- NbVPd2 (P4/mmm): r2SCAN+SOC magnetic anisotropy ΔE 0.061 meV per magnetic atom
- Fe$_2$Na$_4$O$_5$ (P2$_1$/c): r2SCAN+SOC magnetic anisotropy ΔE 0.035 meV per magnetic atom
- Co$_5$Pd (Cmmm): r2SCAN+SOC magnetic anisotropy ΔE 0.071 meV per magnetic atom, magnetic hardness parameter 0.62, theoretical maximum energy product 529 kJ/m³, magnetic polarization J (spin only) 1.63 T
- CaMnBr4 (C2/m): r2SCAN+SOC magnetic anisotropy ΔE 0.034 meV per magnetic atom
- Ni$_9$SnV$_2$ (P4/mmm): r2SCAN+SOC magnetic anisotropy ΔE 0.080 meV per magnetic atom, magnetic polarization J (spin only) 0.13 T